Computed values

pyrite-type PdSb₂, valence-band holes
functional: r2SCAN with spin–orbit coupling
remark: The undoped crystal's own electrons and holes change the coefficient by 10 μV/K or more up to 10²¹ per cm³ at 300 K, up to 10²¹ at 600 K and up to 10²¹ at 900 K, and the second set's often at heavier doping and lower temperature too. Those values hang on the overlap, and on giving electrons and holes the same relaxation time. HSE06 gives these bands no gap
(S²σ/τ)_max at room temperature: 6.9 ×10¹⁰ W/(m K² s)
(S²σ/τ)_max at T = 600 K: 15 ×10¹⁰ W/(m K² s)
(S²σ/τ)_max at T = 900 K: 15 ×10¹⁰ W/(m K² s)

WMoSe4 [P-6m2], holes
functional: r2SCAN with spin–orbit coupling
remark: The undoped crystal's own electrons and holes change the coefficient by 10 μV/K or more up to 10¹⁸ per cm³ at 900 K, and the second set's often at heavier doping and lower temperature too. Those values hang on the gap, and on giving electrons and holes the same relaxation time. r2SCAN usually makes a gap too narrow. HSE06 gives these bands a gap of 1.27 eV
(S²σ/τ)_max at room temperature: 7.5 ×10¹⁰ W/(m K² s)
(S²σ/τ)_max at T = 600 K: 16 ×10¹⁰ W/(m K² s)
(S²σ/τ)_max at T = 900 K: 25 ×10¹⁰ W/(m K² s)

BaZnSbF [P4/nmm], electrons
functional: r2SCAN with spin–orbit coupling
remark: The undoped crystal's own electrons and holes change the coefficient by 10 μV/K or more up to 10²⁰ per cm³ at 300 K, up to 10²⁰ at 600 K and up to 10²⁰ at 900 K, and the second set's often at heavier doping and lower temperature too. Those values, of which some even have their sign reversed, hang on the overlap, and on giving electrons and holes the same relaxation time. r2SCAN can close a real gap
(S²σ/τ)_max at room temperature: 2.4 ×10¹⁰ W/(m K² s)
(S²σ/τ)_max at T = 600 K: 1.6 ×10¹⁰ W/(m K² s)
(S²σ/τ)_max at T = 900 K: 3.2 ×10¹⁰ W/(m K² s)

InGa3As4 [P-43m], holes
functional: r2SCAN with spin–orbit coupling
remark: The undoped crystal's own electrons and holes change the coefficient by 10 μV/K or more up to 10¹⁸ per cm³ at 600 K and up to 10¹⁹ at 900 K, and the second set's often at heavier doping and lower temperature too. Those values hang on the gap, and on giving electrons and holes the same relaxation time. r2SCAN usually makes a gap too narrow. HSE06 gives these bands a gap of 0.89 eV
(S²σ/τ)_max at room temperature: 8.3 ×10¹⁰ W/(m K² s)
(S²σ/τ)_max at T = 600 K: 30 ×10¹⁰ W/(m K² s)
(S²σ/τ)_max at T = 900 K: 61 ×10¹⁰ W/(m K² s)